Calculated properties

## monoclinic BaCuN (C2/c), positive charge carriers (holes)
HSE06+SOC results
Seebeck coefficient at 300 K (doping 1e+18 per cm³): 494 μV/K
Seebeck coefficient at 300 K (doping 1e+19 per cm³): 303 μV/K
Seebeck coefficient at 300 K (doping 1e+20 per cm³): 146 μV/K
Seebeck coefficient at 300 K (doping 1e+21 per cm³): 48 μV/K